{"compound": "TiPd2", "space_group": "No. 139", "system": "(112) slab", "method": "DFT (PBEsol)", "surface energy per unit area [J/m^2]": 1.86}
{"compound": "chalcopyrite CuBSe2", "system": "(102) slab", "method": "DFT (r2SCAN)", "surface energy per unit area [J/m^2]": 0.38}
{"compound": "Ti3Re6Al", "space_group": "Amm2", "system": "(001) surface", "method": "DFT (PBEsol)", "surface energy per unit area [J/m^2]": 2.83}
{"compound": "Fe2Cr3O12", "space_group": "No. 15", "system": "(001) slab", "method": "r²SCAN+U+rVV10", "surface energy per unit area [J/m^2]": 0.28}
{"compound": "CaRhN", "space_group": "P4/mmm", "system": "(110) surface, 12.6 Å film", "method": "r²SCAN+SOC", "surface energy per unit area [J/m^2]": 0.85}
{"compound": "HfTiMoPd", "space_group": "P4mm", "system": "(110) surface, 9.1 Å film", "method": "mBEEF", "surface energy per unit area [J/m^2]": 2.05}
{"compound": "TiSnO4", "space_group": "No. 61", "system": "(410) slab", "method": "DFT (r2SCAN)", "surface energy per unit area [J/m^2]": 1.20}
{"compound": "PtBe4Al", "space_group": "No. 187", "system": "(0001) slab", "method": "DFT (r2SCAN)", "surface energy per unit area [J/m^2]": 1.73}